{"formula": "tetragonal calcium metatantalate", "sg": "P42/mnm, tetragonal", "xc": "SevenNet-0 (machine-learned potential)", "unit-cell volume [Å³]": 233.2, "number of atoms in the cell": 18}
{"formula": "tetragonal MgPd4Zn2Ga", "sg": "P4/mmm, tetragonal", "xc": "optPBE-vdW", "unit-cell volume [Å³]": 120.7, "number of formula units Z": 1}